Formula, Symmetry, Theory, Formation energy [eV atom⁻¹]
intermetallic Ta3W5, P4/mmm, DFT-HSE06, -0.12